DFT results

r²SCAN+rVV10 gives triclinic C18H17Cl2NO5 (P1, triclinic) an elastic constant (C44) of 6.1 GPa, an elastic constant (C55) of 8.1 GPa, an elastic constant (C66) of 5.2 GPa, an elastic constant (C14) of -0.9 GPa, an elastic constant (C15) of 1.0 GPa and an elastic constant (C16) of 0.5 GPa.

r²SCAN predicts that monoclinic Y3Al2Sn4 (C2/m, monoclinic) has an elastic constant (C11) of 97.0 GPa, an elastic constant (C12) of 36.1 GPa, an elastic constant (C13) of 30.4 GPa, an elastic constant (C22) of 104 GPa, an elastic constant (C23) of 62.4 GPa and an elastic constant (C33) of 92.0 GPa.